Calculated properties

MoTeO6 [R-3, #148]
functional: r2SCAN+U
volumetric mass density: 5.50 g/cm3
energy above the lowest-energy combination of other phases: 53 meV atom⁻¹